Calculated properties

## ordered Sc0.75Al0.25N [Cmmm]
DFT (PBE) results
volume of the unit cell: 172.6 Å³
number of atoms in the cell: 16

## LiGa2VN4 [Pmn2_1]
r2SCAN meta-GGA results
cell volume (16 atoms): 179.4 Å³

## Ca2Rh2Hg [Immm]
r2SCAN+SOC results
unit-cell volume: 214.0 Å³
number of formula units Z: 2

## K2AuGaF6 [C2/m]
PET-MAD-S 1.6 (machine-learned potential) results
unit cell volume: 363.7 Å³
number of atoms in the cell: 20

## Mg2Hg2STe3 [Pmm2]
PBEsol+U results
cell volume V: 249.5 Å³
number of formula units Z: 1

## BeCu2I4 [I-42m]
HSE06 hybrid DFT results
volume of the unit cell (Z = 2): 427.6 Å³
volume per atom: 30.55 Å³

## Hf6CdAg5 [Cmm2]
HSE06 hybrid DFT results
cell volume V: 477.5 Å³
number of atoms in the cell: 24

## TbNi3ZnSn [R3m]
DFT (PBEsol) results
cell volume V (hexagonal axes): 264.4 Å³
number of formula units Z: 3

## Pb4CdSe5 [I4/m]
HSE06 hybrid DFT results
volume of the conventional unit cell (Z = 2): 563.9 Å³

## orthorhombic PtSi [Pnma]
rev-vdW-DF2 results
unit cell volume (8 atoms): 122.0 Å³

## SrRuCdH6 [Cm]
PET-OMAD-S+D3(BJ) (machine-learned potential) results
volume of the unit cell: 180.3 Å³
number of atoms in the cell: 18
volume per atom: 10.02 Å³

## SnZrS2Te2 [Cm]
r2SCAN+D3(BJ) results
cell volume: 338.3 Å³
number of formula units Z: 2
volume per atom: 28.19 Å³

## BTe [P-3m1]
rVV10 results
unit cell volume (4 atoms): 86.53 Å³

## VRe8 [I4/mmm]
PET-OMAD-S (machine-learned potential) results
unit cell volume (18 atoms): 260.4 Å³

## Ga5PAs4 [Imm2]
DFT-LDA results
volume of the conventional unit cell: 437.1 Å³
number of formula units Z: 2

## Ti7Pt15Ni6 [P-3m1]
DFT (PBE) results
volume of the conventional unit cell: 404.3 Å³
number of formula units Z: 1

## LuAuTe2 [P-42_1m]
r2SCAN meta-GGA results
cell volume V (8 atoms): 222.1 Å³

## Ga2SnTe [I-42d]
r2SCAN+rVV10 results
unit-cell volume (Z = 4): 473.0 Å³

## YSc3O6 [R3]
DFT (PBEsol) results
unit cell volume (hexagonal axes): 375.7 Å³
number of atoms in the cell: 30
volume per atom: 12.52 Å³

## Kr [P63/mmc]
r2SCAN+D3(BJ) results
unit cell volume (2 atoms): 92.62 Å³
volume per atom: 46.31 Å³

## Sr2SiSe4 [P2_1/c]
HSEsol results
volume of the unit cell (28 atoms): 761.3 Å³

## ZrW3Si4 [Pmm2]
DFT (PBEsol) results
unit-cell volume: 122.4 Å³
number of atoms in the cell: 8
volume per atom: 15.30 Å³

## RuIr [P-3m1]
MACE-MPA-0 (machine-learned potential) results
unit-cell volume: 56.53 Å³
number of formula units Z: 2

## KCuSe [P4/nmm]
r2SCAN meta-GGA results
conventional cell volume (Z = 2): 137.0 Å³

## Na4Ca(CN2)3 [Im-3m]
r2SCAN meta-GGA results
cell volume (Z = 2): 372.7 Å³
volume per atom: 13.31 Å³

## AlBNAs [P-6m2]
PET-OMAD-S+D3(BJ) (machine-learned potential) results
remark: doubtful: it relaxed to a cell whose proportions differ from the given one's by over 8%
volume of the conventional unit cell: 62.21 Å³
number of formula units Z: 1

## stannite Cu2CdSnS4
CHGNet 0.3.0 (machine-learned potential) results
volume of the unit cell (16 atoms): 347.7 Å³

## GeSi3 [P-4m2]
DFT (PBEsol) results
cell volume V (8 atoms): 165.1 Å³

## Ba2GeSe2S2 [P21/m]
SevenNet-l3i5 (machine-learned potential) results
unit-cell volume: 424.6 Å³
number of atoms in the cell: 14

## SiP [P-3m1]
r2SCAN+D3(BJ) results
cell volume V (4 atoms): 81.67 Å³

## Zr2CoNiPb2 [P-4m2]
optB88-vdW results
unit cell volume (6 atoms): 121.2 Å³

## CdWN2 [P63/mmc]
r2SCAN+rVV10 results
volume of the unit cell: 100.1 Å³
number of atoms in the cell: 8